{"formula": "GaZn2AgSe4", "sg": "No. 121", "xc": "PBEsol, with HSE06's band energies", "acoustic phonon contribution to electron resistivity (to the nearest 5%) [%]": 0.00, "electron momentum relaxation time [fs]": 77, "mobility of electrons along the most favourable axis, calculated with full matrix elements [cm² V⁻¹ s⁻¹]": 1000, "magnitude of the Seebeck coefficient at an electron concentration of 10¹⁸ cm⁻³ in that model [μV K⁻¹]": 210, "DOS effective mass m*d of electrons with HSE06 band energies [m0]": 0.13, "ρ_acoustic/ρ_total for holes, to the nearest 5% [%]": 5}